DFT results

When Fe5O8 [R-3m] is calculated with r2SCAN meta-GGA, the unit cell volume (hexagonal axes) is 418.1 Å³ and the number of atoms in the cell is 39.
We ran rev-vdW-DF2 on ScBi2O4Br [P4/mmm] and found that its unit cell volume (Z = 1) is 131.7 Å³ and its volume per atom is 16.47 Å³.
When CsTaS4 [P21] is calculated with HSE06 hybrid DFT, the unit cell volume is 347.3 Å³, the number of atoms in the cell is 12 and the volume per atom is 28.94 Å³.
When orthorhombic Pb₄SSe₃ [#47] is calculated with HSE06 hybrid DFT, the unit cell volume is 229.6 Å³ and the number of formula units Z is 1.
We ran PET-MAD-S 1.6 (machine-learned potential) on cubic ZnAu₂ [#227] and found that its unit cell volume is 449.7 Å³ and its number of atoms in the cell is 24.
When 3R-GaCuO₂ is calculated with DFT-LDA, the unit cell volume (hexagonal axes, 12 atoms) is 128.7 Å³.
We ran PBEsol, at 300 K with vibrations, on the crystal relaxed again in that on L12 ScAl3 [Pm-3m] and found that its unit cell volume (4 atoms) is 68.48 Å³ and its volume per atom is 17.12 Å³.
We ran r2SCAN meta-GGA on monoclinic AgCa₂O₃ [#15] and found that its unit cell volume (Z = 4) is 323.3 Å³ and its volume per atom is 13.47 Å³.
When tetragonal HfY₂Si [#140] is calculated with r2SCAN meta-GGA, the unit cell volume (64 atoms) is 1698 Å³ and the volume per atom is 26.53 Å³.
We ran MACE-MPA-0 (machine-learned potential) on monoclinic In₂Sc₃YN₆ [#8] and found that its unit cell volume (Z = 2) is 299.5 Å³ and its volume per atom is 12.48 Å³.
We ran DFT-LDA on Ga2AsSb [P3m1] and found that its unit cell volume is 99.79 Å³, its number of formula units Z is 1 and its volume per atom is 24.95 Å³.
We ran GGA-PBEsol on orthorhombic TiZnAg₂S₂Te₂ [#42] and found that its unit cell volume (32 atoms) is 794.4 Å³.